First-principles data

Formula & Space group & Case & Method & Donor level (0/+1) above Ev [eV] & Donor level (0/+1) below Ec [eV] \\
\hline
cadmium orthoarsenate & P2_1/c, #14 & As-site W, site 4e at 0.39 0.09 0.19 & HSE06 & 3.47 & 0.04 \\
c-trizirconium tetranitride & - & interstitial Li atom & HSE06 & 1.56 & 0.00 \\